Computed values

When trigonal Cd<sub>5</sub>HgSe<sub>3</sub>Te<sub>3</sub> in P3m1, #156 is calculated with DFT-LDA, the formation energy per atom is -0.37 eV per atom.

When tetragonal ZrIrIn<sub>5</sub> in P4/mmm, #123 is calculated with r²SCAN, the formation energy per atom is -0.31 eV per atom.

We ran HSE on rhombohedral Cd<sub>2</sub>Hg<sub>3</sub>S<sub>3</sub>Se<sub>2</sub> in R-3m, #166 (remark: doubtful: it includes the strain energy of another functional's geometry) and found that its formation energy per atom is -0.23 eV per atom.

We ran r²SCAN on tetragonal InB<sub>4</sub>N<sub>5</sub> in I-4m2, #119 and found that its lowest Γ-point phonon frequency excluding acoustic modes (imaginary reported as negative) is 131.4 cm-1.

We ran PET-OMat-S (machine-learned potential) on tetragonal Ti<sub>2</sub>MnFeRu<sub>4</sub> in I4/mmm, #139 and found that its lowest Γ-point phonon frequency excluding acoustic modes (imaginary reported as negative) is 97.24 cm-1.

When the hexagonal Sr<sub>2</sub>CaAg<sub>6</sub> (10-10) surface in P6/mmm, #191 (7.1 Å film) is calculated with AM05, the density of states within about 0.2 eV of the Fermi energy is 0.318 states/eV per atom.

We ran r²SCAN+rVV10 with HSE06 band edges on I-42m Cu2CdSiTe4(001) on Fm-3m CaTe(100) and found that its E<sub>v</sub>(film) - E<sub>v</sub>(substrate) is 0.37 eV and its E<sub>c</sub>(film) - E<sub>c</sub>(substrate) is -0.52 eV.

We ran r²SCAN on tetragonal La<sub>3</sub>Ni<sub>2</sub>B<sub>2</sub>N<sub>3</sub> in I4/mmm, #139 and found that its thermal expansion coefficient along the a axis at room temperature is 6.3 ppm/°C, its b-axis CTE at room temperature is 6.3 ppm/°C and its c-axis CTE at room temperature is 17.9 ppm/°C.

We ran r²SCAN on orthorhombic LaBO<sub>3</sub> in Pnma, #62 and found that its electron effective mass is 13.00 m0.

When tetragonal Mg<sub>2</sub>Rh<sub>5</sub>AgB<sub>2</sub> in P4/mbm, #127 is calculated with r²SCAN, the N_4d(E<sub>F</sub>) of Rh in states/(eV·Rh atom) is 0.55, the N_4d(E<sub>F</sub>) of Ag in states/(eV·Ag atom) is 0.15 and the N_2p(E<sub>F</sub>) of B in states/(eV·B atom) is 0.13.

We ran r²SCAN on KBa2RhH8 in P-3m1 and found that its Rh–H nearest-neighbor distance is 1.65 angstrom, its Ba–H nearest-neighbor distance is 2.65 angstrom and its K–H nearest-neighbor distance is 3.09 angstrom.

We ran r²SCAN on Au6Zn8In in R-3 and found that its Au–Zn nearest-neighbor distance is 2.54 angstrom and its Au–In nearest-neighbor distance is 2.78 angstrom.

When orthorhombic Mg<sub>3</sub>Rh<sub>13</sub> in Amm2, #38 is calculated with r²SCAN, the mean net atomic charge of Mg from Bader analysis is 1.58 e and the mean net atomic charge of Rh from Bader analysis is -0.37 e.

We ran r²SCAN on substitutional sulfur on the oxygen site (S<sub>O</sub>) in bixbyite In<sub>2</sub>O<sub>3</sub> (remark: the host may rearrange around S_O(+6); S_O(+6) may not be converged) and found that its metastable (6+/5+) thermodynamic transition level above the valence band edge is 0.45 eV.

We ran r²SCAN on tetragonal PbBiNpO<sub>6</sub> in P4<sub>2</sub>nm, #102 and found that its formation energy per atom is -1.97 eV per atom.

When CdHClF2 in P21/m is calculated with r²SCAN+rVV10 shifted to the HSE06 gap, the index of refraction at 589 nm for light polarized perpendicular to the ab-plane is 1.78, the refractive index for 589 nm light polarised parallel to the b-axis is 1.80 and the real part of the refractive index for E ∥ a at 589 nm is 1.87.

When tetragonal Mg<sub>2</sub>TiFeRh<sub>4</sub> in P4/mmm, #123 is calculated with r²SCAN, the V/N is 14.2 Å³ per atom.

When monoclinic CsNaZnH<sub>4</sub> in P2<sub>1</sub>/m, #11 is calculated with HSE, the calculated band gap is 5.02 eV.

We ran DFT-LDA on Li6WO6 in R-3 (on the lattice of Li6UO6) and found that its calculated minimum direct band gap is 3.348 eV.

We ran r²SCAN+rVV10 on C10H9BrCuNS in P-1 and found that its number of 2p electrons per carbon atom in filled states is 2.8, its occupied C 2p band center relative to the valence band maximum is -5.68 eV, its number of 3p electrons per sulfur atom in filled states is 3.8, its occupied S 3p band center relative to the valence band maximum is -4.66 eV, its number of 4p electrons per bromine atom in filled states is 5.6 and its occupied Br 4p band center relative to the valence band maximum is -2.90 eV.

We ran rev-vdW-DF2 on orthorhombic PdSnS in Pca2<sub>1</sub>, #29 and found that its V/N is 19.6 Å³ per atom.

We ran HSE on Zn migration by the interstitial mechanism in Si in Fd-3m (diamond-cubic, charge 0) and found that its 3D migration energy barrier E<sub>m</sub> is 1.01 eV.

When tetragonal MgRh<sub>2</sub>Sn<sub>2</sub> in P4/mbm, #127 is calculated with r²SCAN, the V/N is 18.0 Å³ per atom.

We ran r²SCAN+SOC on electron transport in tetragonal CuBe<sub>2</sub>GaSe<sub>4</sub> in I-42m, #121 and found that its Seebeck coefficient α for a doping density of 1e+18/cm³ at 900 K is -645 μV/K, its Seebeck coefficient α for a doping density of 1e+19/cm³ at 900 K is -448 μV/K, its Seebeck coefficient α for a doping density of 1e+20/cm³ at 900 K is -261 μV/K and its Seebeck coefficient α for a doping density of 1e+21/cm³ at 900 K is -117 μV/K.

We ran r²SCAN on full-Heusler Co2ZrGa in Fm-3m and found that its number of 3d electrons per cobalt atom in filled states is 7.8, its normalized first moment of the occupied Co 3d projected density of states about E<sub>F</sub> is -2.24 eV, its number of 4d electrons per zirconium atom in filled states is 3.3, its normalized first moment of the occupied Zr 4d projected density of states about E<sub>F</sub> is -2.79 eV, its number of 4s electrons per gallium atom in filled states is 1.2 and its normalized first moment of the occupied Ga 4s projected density of states about E<sub>F</sub> is -7.55 eV.

When tetragonal Co<sub>4</sub>Si in I4/m, #87 is calculated with r²SCAN, the V/N is 10.8 Å³ per atom.

We ran r²SCAN+rVV10 on orthorhombic HgZnSe<sub>2</sub> in Pnma, #62 and found that its average volume of mercury atoms by Bader partitioning is 28.6 Å^3, its average volume of zinc atoms by Bader partitioning is 15.9 Å^3 and its average volume of selenium atoms by Bader partitioning is 33.6 Å^3.

When tetragonal Sr<sub>2</sub>Pt<sub>3</sub>CuAl<sub>4</sub> in P-4m2, #115 is calculated with r²SCAN, the V/N is 19.6 Å³ per atom.

When Cd(0001) bonded to CaF<sub>2</sub>(110) (fluorite type) is calculated with r²SCAN+rVV10 with HSE06 band edges, the electron injection barrier is 4.08 eV.

We ran r²SCAN+rVV10 on Fr5I4Cl in Immm and found that its V<sub>zz</sub> at the Cl nucleus is 0.93 ×10²¹ V/m², its Cl quadrupolar asymmetry parameter η<sub>Q</sub> is 0.93, its size of the Cl NMR quadrupolar coupling C<sub>Q</sub> is 1.84 MHz and its Cl NQR frequency ν<sub>NQR</sub> (highest line) is 1.04 MHz.

We ran r²SCAN+rVV10 on Ni<sub>3</sub>P(110) on NiMnSb(100) and found that its ideal work of separation (W<sub>sep</sub>) is 3.19 J/m2, its smallest cross-interface atomic separation is 2.11 angstrom and its work function difference (film minus the substrate) is 1.00 eV.

We ran r²SCAN+rVV10 shifted to the HSE06 gap on triclinic C<sub>11</sub>H<sub>7</sub>Cl<sub>3</sub>N<sub>2</sub>O in P-1, #2 and found that its long-wavelength refractive index is 1.80, its high-frequency relative permittivity is 3.25, its real refractive index (589 nm) is 1.85, its long-wavelength Δn is 0.419, its 589 nm birefringence is 0.468 and its Abbe number (ν<sub>d</sub>) is 22.